r2SCAN meta-GGA predicts that InAlPSb [P3m1] has a unit cell volume of 110.0 Å³ and a number of formula units Z of 1.
DFT (PBEsol) gives CsNaO₈I₂ [R3̄m] a volume of the conventional unit cell (hexagonal axes) of 661.2 Å³ and a number of formula units Z of 3.
r2SCAN meta-GGA gives Sc₃N₂S [P3̄m1] a unit cell volume (6 atoms) of 79.74 Å³.
r2SCAN meta-GGA gives V₂O₃(SeO₃)₂ [P2₁/c] a unit cell volume of 697.3 Å³ and a number of atoms in the cell of 52.
r2SCAN+rVV10 predicts that LiInCl₂ [Ima2] has a conventional cell volume (16 atoms) of 400.6 Å³ and a volume per atom of 25.04 Å³.
HSE06 hybrid DFT predicts that Ca₃Sn₂PbS₆ [C2/m] has a cell volume (24 atoms) of 582.6 Å³.
r2SCAN meta-GGA predicts that ZrVMoGa₄ [I4̄m2] has a volume of the conventional unit cell of 219.2 Å³ and a number of atoms in the cell of 14.
DFT (PBEsol) predicts that AgCu₂Al₃ [P2/m] has a cell volume V of 84.90 Å³ and a number of formula units Z of 1.
r2SCAN meta-GGA predicts that GaAlB₂O₆ [P2₁/c] has a volume of the conventional unit cell of 322.0 Å³, a number of formula units Z of 4 and a volume per atom of 8.050 Å³.
OFR2 predicts that marcasite FeTe₂ has a volume of the unit cell (Z = 2) of 124.1 Å³.
r2SCAN meta-GGA predicts that Heusler Rh2MnGe [Fm-3m] has a volume of the conventional unit cell (Z = 4) of 221.0 Å³.
MACE-MPA-0 (machine-learned potential) predicts that Ti₄In₅AgAl₆ [Fmmm] has a unit cell volume (64 atoms) of 1142 Å³.
DFT (PBE) gives CoCuAl₃ [P3m1] a conventional cell volume (5 atoms) of 71.24 Å³.
DFT (PBE) predicts that Pu2C3-type La₂C₃ has a volume of the unit cell of 686.6 Å³, a number of atoms in the cell of 40 and a volume per atom of 17.17 Å³.
PET-OMat-S (machine-learned potential) predicts that CoNi₂Ge₄ [R3̄m] has a unit cell volume (hexagonal axes) of 307.5 Å³ and a number of formula units Z of 3.
r2SCAN meta-GGA gives LiWS₂ [P2₁/m] a cell volume of 122.8 Å³, a number of atoms in the cell of 8 and a volume per atom of 15.35 Å³.
r2SCAN+rVV10 gives Cs₂RbSeF [P4/mmm] a conventional cell volume of 170.8 Å³ and a number of formula units Z of 1.
DFT-LDA predicts that Cd₄PbS₃Te₂ [R3m] has a unit cell volume (hexagonal axes) of 889.1 Å³ and a number of formula units Z of 3.
PET-MAD-S 1.6+D3(BJ) (machine-learned potential) predicts that AuAlF₄ [Cmmm] has a cell volume V (Z = 2) of 162.7 Å³ and a volume per atom of 13.56 Å³.
r2SCAN+rVV10 predicts that Sc3Ni2Ga9 [Immm] has a volume of the unit cell of 441.6 Å³, a number of atoms in the cell of 28 and a volume per atom of 15.77 Å³.
PET-MAD-S 1.6+D3(BJ) (machine-learned potential) gives monoclinic AlGaO3 [C2/m] a cell volume (Z = 4) of 186.0 Å³.
r2SCAN meta-GGA gives Cd2Sn2As3Sb [P1] a volume of the unit cell (8 atoms) of 239.7 Å³.
MS1 predicts that LaVO₄ [I4₁/a] has a volume of the conventional unit cell of 326.1 Å³ and a number of atoms in the cell of 24.
r2SCAN+D3(BJ)-ATM predicts that BSbO₄ [I4₁/amd] has a conventional cell volume (Z = 4) of 214.5 Å³ and a volume per atom of 8.937 Å³.